With r²SCAN, we obtain for Be₃MgCd₂Se₆ [C2] a unit cell volume (24 atoms) of 531.0 Å³ and a volume per atom of 22.13 Å³.
Calculations on Pb₄SnSTe₄ [R3m] with r²SCAN yield a volume of the unit cell (hexagonal axes) of 978.8 Å³ and a number of formula units Z of 3.